DFT results

CaLaO₂ [P3̄m1]
functional: r²SCAN
unit cell volume: 557.3 Å³
number of atoms in the cell: 36
volume per atom: 15.48 Å³

CdZnSe₂ [P3m1]
functional: PET-OMat-S+D3(BJ) (machine-learned potential)
cell volume: 102.4 Å³
number of formula units Z: 1

La5Sb4Te [Immm]
functional: r²SCAN
unit cell volume (20 atoms): 701.8 Å³
volume per atom: 35.09 Å³

cesium fluorosulfate (CsSO₃F) [P2₁/c]
functional: r2SCAN+rVV10
unit cell volume: 428.4 Å³
number of formula units Z: 4

SiGe₃ [R3m]
functional: PET-OMAD-S (machine-learned potential)
conventional cell volume (hexagonal axes): 263.6 Å³
number of atoms in the cell: 12

V2MoSe2S4 [P3m1]
functional: r2SCAN+rVV10
volume of the conventional unit cell (Z = 1): 173.2 Å³
volume per atom: 19.24 Å³

ZrIr₂Pt [P4/mmm]
functional: PBEsol
unit cell volume: 61.57 Å³
number of formula units Z: 1
volume per atom: 15.39 Å³

Sc₄C₂SSe [Amm2]
functional: PBEsol
unit cell volume: 245.7 Å³
number of formula units Z: 2
volume per atom: 15.36 Å³

SrCuGe [I4₁md]
functional: PBEsol
unit cell volume: 266.9 Å³
number of formula units Z: 4
volume per atom: 22.24 Å³

Mg₂NiS₃O [Amm2]
functional: BEEF-vdW
volume of the unit cell: 231.6 Å³
number of atoms in the cell: 14

CsRb₂AuC₄N₄ [Cc]
functional: PET-MAD-S 1.6 (machine-learned potential)
unit cell volume (48 atoms): 1127 Å³

RuNiGeSi [P21]
functional: PET-OMat-S (machine-learned potential)
cell volume V (Z = 2): 104.0 Å³